DFT results

r²SCAN+rVV10 gives amorphous Si-Te-S (31 at.% Te and 23 at.% S, balance Si) (remark: a learned potential made the glass; its conductivities tend to be high) an amorphous limit of thermal conductivity (Cahill–Pohl) at 300 K of 0.39 W/mK, a high-temperature amorphous limit of thermal conductivity (Cahill–Pohl) of 0.40 W/mK, a v<sub>L</sub> of 3.21 km/s and a transverse elastic wave velocity of 1.83 km/s.

r²SCAN+SOC gives holes in cubic Zn<sub>2</sub>Ti<sub>3</sub>O<sub>8</sub> a S (300 K, doping 1e+18 cm⁻³) of 715 μV K⁻¹, a S (300 K, doping 1e+19 cm⁻³) of 517 μV K⁻¹, a S (300 K, doping 1e+20 cm⁻³) of 320 μV K⁻¹ and a S (300 K, doping 1e+21 cm⁻³) of 130 μV K⁻¹.